DFT (r2SCAN) predicts that the Sr-Au-Zn-In compound Sr2Au4ZnIn3 [P-4m2, tetragonal] has a hull distance of 42 meV/atom, a cohesive energy per atom of 3.17 eV per atom, an electronic DOS g(E_F) of 0.48 per eV per atom, a Sommerfeld constant without mass enhancement of 11.3 mJ/(mol K²), a D_calc of 9.37 g/cm^3 and a formation energy with SOC of -0.589 eV per atom.
DFT (r2SCAN) gives Ti2CoB2 (titanium cobalt boride) [P4/mbm, tetragonal] a hull distance of 45 meV/atom, a cohesive energy per atom of 6.08 eV per atom, an electronic DOS g(E_F) of 0.39 per eV per atom, a Sommerfeld constant without mass enhancement of 4.60 mJ/(mol K²) and a D_calc of 5.63 g/cm^3.
DFT (r2SCAN) gives CaC6 (calcium carbide) [R-3m, rhombohedral] a hull distance of 37 meV/atom, a cohesive energy per atom of 6.89 eV per atom, an electronic DOS g(E_F) of 0.20 per eV per atom, a Sommerfeld constant without mass enhancement of 3.29 mJ/(mol K²) and a D_calc of 2.57 g/cm^3.
DFT (r2SCAN) gives the Mg-Cr-Pd compound Mg2CrPd5 [Pbam, orthorhombic] a hull distance of 31 meV/atom, a cohesive energy per atom of 3.87 eV per atom, an electronic DOS g(E_F) of 0.55 per eV per atom, a Sommerfeld constant without mass enhancement of 10.32 mJ/(mol K²) and a D_calc of 8.63 g/cm^3.
DFT (r2SCAN) gives Dy5Si3C [P6_3/mcm, hexagonal] a hull distance of 45 meV/atom, an electronic DOS g(E_F) of 0.73 per eV per atom, a Sommerfeld constant without mass enhancement of 15.48 mJ/(mol K²) and a D_calc of 7.62 g/cm^3.
DFT (r2SCAN) predicts that the La-Fe-Bi compound La12Fe6Bi [Im-3, cubic] has a hull distance of 166 meV/atom, a cohesive energy per atom of 4.06 eV per atom, an electronic DOS g(E_F) of 0.82 per eV per atom, a Sommerfeld constant without mass enhancement of 36.9 mJ/(mol K²), a D_calc of 6.59 g/cm^3 and a formation energy with SOC of 0.024 eV per atom.
r2SCAN+rVV10 gives Pr7BBr12 [R-3, rhombohedral] a hull distance of 12 meV/atom, an electronic DOS g(E_F) of 0.22 per eV per atom, a Sommerfeld constant without mass enhancement of 10.4 mJ/(mol K²), a D_calc of 5.02 g/cm^3 and a net magnetisation without the 4f contribution of 2.07 μB per formula unit.
DFT (r2SCAN) predicts that Co2BeGe [Fm-3m] has a hull distance of 0.0 meV/atom, a cohesive energy per atom of 4.47 eV per atom, an electronic DOS g(E_F) of 0.29 per eV per atom, a Sommerfeld constant without mass enhancement of 2.72 mJ/(mol K²) and a D_calc of 8.17 g/cm^3.
DFT (r2SCAN) predicts that NiPd4Au2 [Cmmm] has a hull distance of 45 meV/atom, a cohesive energy per atom of 4.01 eV per atom, an electronic DOS g(E_F) of 0.60 per eV per atom, a Sommerfeld constant without mass enhancement of 9.94 mJ/(mol K²), a D_calc of 13.62 g/cm^3 and a formation energy with SOC of -0.029 eV per atom.
DFT (r2SCAN) gives Pt3La2GeSi4 [P-4m2, tetragonal] a hull distance of 20 meV/atom, a cohesive energy per atom of 5.78 eV per atom, an electronic DOS g(E_F) of 0.30 per eV per atom, a Sommerfeld constant without mass enhancement of 7.2 mJ/(mol K²), a D_calc of 9.41 g/cm^3 and a formation energy with SOC of -1.023 eV per atom.
DFT (r2SCAN) predicts that Sc3Pd4In4 [Immm] has a hull distance of 96 meV/atom, a cohesive energy per atom of 4.15 eV per atom, an electronic DOS g(E_F) of 0.43 per eV per atom, a Sommerfeld constant without mass enhancement of 11.1 mJ/(mol K²) and a D_calc of 7.82 g/cm^3.
r2SCAN+rVV10 gives Ba2MnPt3Sb4 (barium manganese platinum antimonide) [P-4m2, tetragonal] a hull distance of 45 meV/atom, a cohesive energy per atom of 4.61 eV per atom, an electronic DOS g(E_F) of 0.37 per eV per atom, a Sommerfeld constant without mass enhancement of 8.7 mJ/(mol K²), a D_calc of 9.58 g/cm^3 and a formation energy with SOC of -0.842 eV per atom.
DFT (r2SCAN) gives Zr5N2 (zirconium nitride) [C2/c, monoclinic] a hull distance of 17 meV/atom, a cohesive energy per atom of 6.60 eV per atom, an electronic DOS g(E_F) of 0.58 per eV per atom, a Sommerfeld constant without mass enhancement of 9.52 mJ/(mol K²) and a D_calc of 6.62 g/cm^3.
DFT (r2SCAN) gives the Pd-Ag-Au compound PdAg4Au2 [Cmmm, orthorhombic] a hull distance of 89 meV/atom, a cohesive energy per atom of 3.21 eV per atom, an electronic DOS g(E_F) of 0.27 per eV per atom, a Sommerfeld constant without mass enhancement of 4.48 mJ/(mol K²), a D_calc of 12.24 g/cm^3 and a formation energy with SOC of -0.004 eV per atom.
DFT (r2SCAN) gives the Mg-Ti-Rh compound MgTi4Rh5 [P4/mmm, tetragonal] a hull distance of 21 meV/atom, a cohesive energy per atom of 5.57 eV per atom, an electronic DOS g(E_F) of 0.86 per eV per atom, a Sommerfeld constant without mass enhancement of 20.2 mJ/(mol K²) and a D_calc of 8.20 g/cm^3.
DFT (r2SCAN) predicts that the V-Fe-Rh compound VFe3Rh4 [Pmma, orthorhombic] has a hull distance of 64 meV/atom, a cohesive energy per atom of 5.29 eV per atom, an electronic DOS g(E_F) of 0.79 per eV per atom, a Sommerfeld constant without mass enhancement of 14.96 mJ/(mol K²) and a D_calc of 9.72 g/cm^3.
DFT (r2SCAN) gives Pd6Cu5Sb (palladium copper antimonide) [Cmmm, orthorhombic] a hull distance of 0.0 meV/atom, a cohesive energy per atom of 4.11 eV per atom, an electronic DOS g(E_F) of 0.30 per eV per atom, a Sommerfeld constant without mass enhancement of 8.4 mJ/(mol K²), a D_calc of 10.7 g/cm^3 and a formation energy with SOC of -0.221 eV per atom.
DFT (r2SCAN) predicts that Ca3AuIn3Si2 (calcium gold indium silicide) [P-62m, hexagonal] has a hull distance of 61 meV/atom, a cohesive energy per atom of 3.51 eV per atom, an electronic DOS g(E_F) of 0.15 per eV per atom, a Sommerfeld constant without mass enhancement of 3.24 mJ/(mol K²), a D_calc of 5.75 g/cm^3 and a formation energy with SOC of -0.603 eV per atom.
DFT (r2SCAN) gives the Mg-Pt-Ag compound Mg4PtAg3 [P4/mmm, tetragonal] a hull distance of 5 meV/atom, a cohesive energy per atom of 3.03 eV per atom, an electronic DOS g(E_F) of 0.28 per eV per atom, a Sommerfeld constant without mass enhancement of 5.36 mJ/(mol K²), a D_calc of 7.39 g/cm^3 and a formation energy with SOC of -0.381 eV per atom.
DFT (r2SCAN) gives TiNi [Pnma] a hull distance of 0.0 meV/atom, a cohesive energy per atom of 5.07 eV per atom, an electronic DOS g(E_F) of 0.55 per eV per atom, a Sommerfeld constant without mass enhancement of 2.62 mJ/(mol K²) and a D_calc of 6.62 g/cm^3. Measurements on TiNi (β, Pm-3m) find a density of 6.5 g/cm³.
DFT (r2SCAN) predicts that the Ba-Zn-Ga compound Ba6ZnGa2 [Immm, orthorhombic] has a hull distance of 59 meV/atom, a cohesive energy per atom of 2.37 eV per atom, an electronic DOS g(E_F) of 0.89 per eV per atom, a Sommerfeld constant without mass enhancement of 18.81 mJ/(mol K²) and a D_calc of 4.31 g/cm^3.
DFT (r2SCAN) gives the La-Zn compound LaZn12 [I4/mmm, tetragonal] a hull distance of 41 meV/atom, a cohesive energy per atom of 1.88 eV per atom, an electronic DOS g(E_F) of 0.21 per eV per atom, a Sommerfeld constant without mass enhancement of 6.5 mJ/(mol K²) and a D_calc of 7.50 g/cm^3.
DFT (r2SCAN) predicts that the Ir-V-Al compound Ir2VAl [P4/mmm, tetragonal] has a hull distance of 10 meV/atom, a cohesive energy per atom of 6.44 eV per atom, an electronic DOS g(E_F) of 0.39 per eV per atom, a Sommerfeld constant without mass enhancement of 3.64 mJ/(mol K²), a D_calc of 14.09 g/cm^3 and a formation energy with SOC of -0.795 eV per atom.
DFT (r2SCAN) predicts that BaO4 [C2/c, monoclinic] has a hull distance of 58 meV/atom, a cohesive energy per atom of 3.89 eV per atom, an electronic DOS g(E_F) of 0.40 per eV per atom, a Sommerfeld constant without mass enhancement of 4.75 mJ/(mol K²) and a D_calc of 4.63 g/cm^3.